{"formula": "arsenopyrite-type RuSbTe", "xc": "the study of doping limits (r2SCAN+rVV10, against HSE06's band edges)", "n-type dopability limit below the conduction-band minimum (CBM) [eV]": 0.29, "Fermi-level limit for hole doping, measured upward from the top of the valence band [eV]": 0.28}